DFT results

hybrid DFT (HSE06) predicts that Er2ScInO [P4/mmm] (remark: doubtful) has a volume of the conventional unit cell (Z = 1) of 99.85 Å³.
DFT (PBEsol) gives Sr4Te3 [C2/m] a volume of the conventional unit cell (14 atoms) of 553.1 Å³ and a volume per atom of 39.51 Å³.
DFT (PBEsol) predicts that ScBiO3 [C2/m] has a volume of the conventional unit cell of 281.9 Å³ and a number of formula units Z of 4.
SevenNet-0 (machine-learned potential) predicts that Hf2CrB6 [P6/mmm] has a volume of the conventional unit cell of 82.62 Å³ and a number of atoms in the cell of 9.
HISS predicts that ScIrGa2 [Cmcm] has a volume of the conventional unit cell (16 atoms) of 266.3 Å³.
DFT (PBEsol) gives Ni3Sn2 [R-3m] a volume of the conventional unit cell (hexagonal axes, Z = 6) of 454.3 Å³.
DFT (r2SCAN) predicts that CdZnGa6 [P4/mmm] has a volume of the conventional unit cell of 144.3 Å³, a number of atoms in the cell of 8 and a volume per atom of 18.04 Å³.
DFT (r2SCAN) predicts that trigonal Tl2MoO4 has a volume of the conventional unit cell of 276.6 Å³, a number of formula units Z of 2 and a volume per atom of 19.76 Å³.
DFT (PBE) predicts that LuTl3 [Pm-3m] has a volume of the conventional unit cell of 107.8 Å³ and a number of formula units Z of 1.
OFR2 gives Nb2W2MoC5 [P3m1] a volume of the conventional unit cell of 108.0 Å³ and a number of formula units Z of 1.
DFT (r2SCAN) gives YbPtAl [Pnma] a volume of the conventional unit cell of 232.1 Å³, a number of formula units Z of 4 and a volume per atom of 19.34 Å³.
r²SCAN+rVV10 gives PdAuBi4 [P2_1/c] a volume of the conventional unit cell of 319.1 Å³, a number of atoms in the cell of 12 and a volume per atom of 26.59 Å³.
DFT (PBEsol) gives Co2NiAl [C2/m] a volume of the conventional unit cell (Z = 2) of 87.78 Å³ and a volume per atom of 10.97 Å³.
hybrid DFT (HSE06) predicts that Li6TaSb17O48 [P1] has a volume of the conventional unit cell of 814.3 Å³ and a number of atoms in the cell of 72.
DFT (PBEsol) gives CsCdAs3O6 [R3] a volume of the conventional unit cell (hexagonal axes) of 656.4 Å³, a number of formula units Z of 3 and a volume per atom of 19.89 Å³.
PET-OMat-S (machine-learned potential) gives Fe2Ir5Ni2Si [P4/mmm] a volume of the conventional unit cell of 130.5 Å³ and a number of atoms in the cell of 10.